* MgO(100)/monoclinic Ga2O3(100) heterostructure: r2SCAN+rVV10 with HSE06 band edges ΔEv (MgO relative to Ga2O3) 0.508 eV, ΔEc (MgO relative to Ga2O3) 3.03 eV
* GaAl5N6 (P31m): PBEsol polycrystalline transverse sound velocity 5.570 km/s, ΘD (elastic) 838.1 K